{"compound": "TlFeCl3", "space_group": "C2/m", "method": "r2SCAN+U+rVV10", "distance to the next valence band of its spin [eV]": 0.21}
{"compound": "Cu5MgO8", "space_group": "F-43m", "method": "r2SCAN meta-GGA", "distance to the next valence band of its spin [eV]": 0.05}
{"compound": "C5H5CoN5O3", "space_group": "P-1", "method": "r2SCAN+rVV10", "distance to the next valence band of its spin [eV]": 0.16}
{"compound": "CsTaVS5", "space_group": "P-1", "method": "r2SCAN+rVV10", "distance to the next valence band of its spin [eV]": 0.28}
{"compound": "huanghoite-(Ce) (BaCe(CO3)2F)", "method": "r2SCAN+U", "distance to the next valence band of its spin [eV]": 0.00, "distance to the valence top of the other spin [eV]": 1.83}
{"compound": "LaAcCuO4", "space_group": "I4mm", "method": "r2SCAN meta-GGA", "distance to the next valence band of its spin [eV]": 0.21}
{"compound": "La2CrTaN5", "space_group": "P21", "method": "r2SCAN meta-GGA", "distance to the next valence band of its spin [eV]": 0.00}
{"compound": "NaCu2O2", "space_group": "Pnma", "method": "r2SCAN meta-GGA", "distance to the next valence band of its spin [eV]": 0.00}